First-principles data

GGA-PBEsol gives Al1 Ca1 Ni4 (Cmmm, #65) a unit cell volume of 165.1 Å³, a number of atoms in the cell of 12 and a volume per atom of 13.76 Å³. GAM predicts that Cu2 Ga1 In1 Se4 (I-4, #82) has a unit cell volume of 410.0 Å³, a number of atoms in the cell of 16 and a volume per atom of 25.63 Å³. PET-OMat-S (machine-learned potential) gives Hf2 Nb1 Si8 Ti4 Zr1 (Pmm2, #25) a unit cell volume (Z = 1) of 258.4 Å³. r²SCAN gives O2 Pb1 (Pnma, #62) a cell volume (12 atoms) of 160.0 Å³ and a volume per atom of 13.33 Å³. GGA-PBEsol gives Br5 Ga1 Li4 (I4/m, #87) a unit cell volume of 441.3 Å³ and a number of formula units Z of 2. r2SCAN+D3(BJ) gives Pt1 Ta1 Te4 (P2/m, #10) a volume of the unit cell of 165.0 Å³, a number of formula units Z of 1 and a volume per atom of 27.50 Å³. r²SCAN predicts that Hf5 Ti3 Zn2 (Amm2, #38) has a unit cell volume of 383.5 Å³ and a number of formula units Z of 2. vdW-DF2 predicts that FeCl2 (R-3m) has a volume of the unit cell (hexagonal axes) of 206.1 Å³ and a number of formula units Z of 3. r2SCAN+rVV10 predicts that 4H-SnSe2 has a cell volume V of 157.9 Å³ and a number of formula units Z of 2. MACE-MPA-0 (machine-learned potential) gives Al2 Se6 Zn3 (R3, #146) a volume of the conventional unit cell (hexagonal axes, Z = 3) of 819.2 Å³. GGA-PBE gives Cr1 Ge3 La1 (P63/mmc, #194) a cell volume V of 192.4 Å³, a number of atoms in the cell of 10 and a volume per atom of 19.24 Å³. r2SCAN+rVV10 predicts that C4H14Li2O12P4 (C2/c) has a volume of the conventional unit cell of 670.3 Å³ and a number of formula units Z of 2. r2SCAN+SOC gives Au2B (P63/mmc) a unit-cell volume (Z = 2) of 86.19 Å³ and a volume per atom of 14.36 Å³. r²SCAN gives Al1 C2 Hf5 (P-6m2, #187) (remark: doubtful) a conventional cell volume of 137.0 Å³ and a number of atoms in the cell of 8. r²SCAN gives Ga2 Ge1 Mg1 N4 (I-42m, #121) a unit cell volume of 185.1 Å³, a number of atoms in the cell of 16 and a volume per atom of 11.57 Å³. r²SCAN predicts that Al4 Fe5 Mn1 (C2/m, #12) has a unit cell volume of 257.6 Å³ and a number of formula units Z of 2.